compound  space group  method  result
Cl6In2KSc  R-3, rhombohedral  r2SCAN+rVV10  field gradient Vzz (Cl) -3.57 ×10²¹ V/m²; field gradient's asymmetry (Cl) 1; quadrupole coupling size (Cl) 7.05 MHz; highest NQR line (Cl) 4.07 MHz
CsTl2MnCl5  I4/mcm  r2SCAN+U+rVV10  field gradient Vzz (Mn) -1.87 ×10²¹ V/m²; field gradient's asymmetry (Mn) 0.00; quadrupole coupling size (Mn) 14.9 MHz; highest NQR line (Mn) 4.48 MHz
Cs4I2O9  P63/mmc, hexagonal  r2SCAN  field gradient Vzz (I) 10.6 ×10²¹ V/m²; field gradient's asymmetry (I) 0.00; quadrupole coupling size (I) 176 MHz; highest NQR line (I) 52.9 MHz
CrF4K  Cmcm, orthorhombic  r2SCAN+U  field gradient Vzz (K) -1.79 ×10²¹ V/m²; field gradient's asymmetry (K) 0.66; quadrupole coupling size (K) 2.62 MHz; highest NQR line (K) 1.40 MHz; field gradient Vzz (Cr) -6.26 ×10²¹ V/m²; field gradient's asymmetry (Cr) 0.02
Al3AuSr2Zn4  P-4m2, tetragonal  r2SCAN  field gradient Vzz (Sr) 1.19 ×10²¹ V/m²; field gradient's asymmetry (Sr) 0.31; quadrupole coupling size (Sr) 8.80 MHz; highest NQR line (Sr) 1.46 MHz
La2Fe2Si2B  C2/m  r2SCAN  field gradient Vzz (Si) 4.20 ×10²¹ V/m²; field gradient's asymmetry (Si) 0.76; field gradient Vzz (B) -1.64 ×10²¹ V/m²; field gradient's asymmetry (B) 0.07; quadrupole coupling size (B) 1.61 MHz; highest NQR line (B) 0.806 MHz
CoY2  C2/m, monoclinic  r2SCAN  field gradient Vzz (Co) -2.79 ×10²¹ V/m²; field gradient's asymmetry (Co) 0.59; quadrupole coupling size (Co) 28.4 MHz; highest NQR line (Co) 5.85 MHz
Nb2PdTi6  P-1, triclinic  r2SCAN  field gradient Vzz (Pd) -2.54 ×10²¹ V/m²; field gradient's asymmetry (Pd) 0.81; quadrupole coupling size (Pd) 40.6 MHz; highest NQR line (Pd) 11.1 MHz
La4NiSn8  Pmm2, orthorhombic  r2SCAN  field gradient Vzz (Ni) 1.47 ×10²¹ V/m²; field gradient's asymmetry (Ni) 0.92; quadrupole coupling size (Ni) 5.78 MHz; highest NQR line (Ni) 3.27 MHz
CaMnSi  P4/nmm, tetragonal  r2SCAN  field gradient Vzz (Ca) 0.199 ×10²¹ V/m²; field gradient's asymmetry (Ca) 0.00; quadrupole coupling size (Ca) 0.196 MHz; highest NQR line (Ca) 0.042 MHz; field gradient Vzz (Mn) 1.61 ×10²¹ V/m²; field gradient's asymmetry (Mn) 0.00
Ir3La2Rh  R-3m, rhombohedral  r2SCAN  field gradient Vzz (La) -1.71 ×10²¹ V/m²; field gradient's asymmetry (La) 0.00; quadrupole coupling size (La) 8.54 MHz; highest NQR line (La) 1.83 MHz; field gradient Vzz (Rh) -9.76 ×10²¹ V/m²; field gradient's asymmetry (Rh) 0.00
BaGaPdZn2  P4/mmm, tetragonal  r2SCAN  field gradient Vzz (Ga) -16.2 ×10²¹ V/m²; field gradient's asymmetry (Ga) 0.00; quadrupole coupling size (Ga) 67.0 MHz; highest NQR line (Ga) 33.5 MHz
IrLa2Zn  P21/m, monoclinic  r2SCAN  field gradient Vzz (Zn) 6.14 ×10²¹ V/m²; field gradient's asymmetry (Zn) 0.02; quadrupole coupling size (Zn) 18.1 MHz; highest NQR line (Zn) 5.43 MHz
Au7Cu3Pd  P3m1, trigonal  r2SCAN  field gradient Vzz (Cu) -3.11 ×10²¹ V/m²; field gradient's asymmetry (Cu) 0.41; quadrupole coupling size (Cu) 16.6 MHz; highest NQR line (Cu) 8.51 MHz
Al4Ni15Rh  P4/mmm, tetragonal  r2SCAN  field gradient Vzz (Rh) -1.27 ×10²¹ V/m²; field gradient's asymmetry (Rh) 0.00
Ti4ZnZr  P4/mmm, tetragonal  r2SCAN  field gradient Vzz (Zr) -7.83 ×10²¹ V/m²; field gradient's asymmetry (Zr) 0.00; quadrupole coupling size (Zr) 33.3 MHz; highest NQR line (Zr) 9.99 MHz; field gradient Vzz (Zn) -1.73 ×10²¹ V/m²; field gradient's asymmetry (Zn) 0.00